First-principles data

At the BSE on r2SCAN level, Dy3BiO4Cl4 (space group P4mm) shows a X-ray linear dichroism (XLD) at the oxygen K edge of 1.05 Mb and a redshift of the first oxygen K-edge peak from the conduction band onset by the Bethe-Salpeter equation of -1.2 eV.